We ran PBEsol+U+D4 on Mg2SrUO6 [R-3] and found that its static dielectric constant is 12.4.

When Y6ScZn2 [C2/m] is calculated with r²SCAN, the magnetisation is 0.036 T and the spin polarisation at Fermi level is 16 %.

When C14H12F2O8Zn [C2/c] is calculated with r2SCAN+rVV10, the electrons per atom (filled shells, O 2p) is 4.8, the band centre from the valence band top (filled shells, O 2p) is -4.53 eV, the electrons per atom (filled shells, F 2p) is 5.3 and the band centre from the valence band top (filled shells, F 2p) is -5.81 eV.

When LaIrPdSn2 [P4/nmm] is calculated with r²SCAN, the interband ε2 (3 eV) is 10 and the interband ε2 (5 eV) is 9.4.

When U2ScB6C3 [P6/mmm] is calculated with r²SCAN, the net magnetic moment is 0.00 μB/atom.

When Zr2TiSn [P4/mmm] is calculated with r²SCAN, the states at the Fermi level is 0.88 per eV per atom.

When H at an interstitial site in chalcostibite CuSbS2 [Pnma] (optimal growth conditions for forming the defect) is calculated with r2SCAN+rVV10 with HSE06 band edges, the formation energy with Fermi level in mid gap is 1.47 eV.

We ran r2SCAN+rVV10 on KPaS2 [R-3m] and found that its band centre from the Fermi level (filled shells, S 3p) is -4.22 eV.